Computed values

MgAl2Te4 in No. 82
functional: r2SCAN+rVV10
phonon entropy S_ph(50 K): 45.5 J/(mol K)
phonon entropy S_ph(100 K): 106.4 J/(mol K)
phonon entropy S_ph(200 K): 197.4 J/(mol K)
phonon entropy S_ph(298 K): 260.4 J/(mol K)
phonon entropy S_ph(600 K): 377.3 J/(mol K)
phonon entropy S_ph(1000 K): 465.5 J/(mol K)